monoclinic RbTaCl6 (space group C2/c)
functional: r2SCAN + spin-orbit coupling
r2SCAN gap with the coupling: 3.03 eV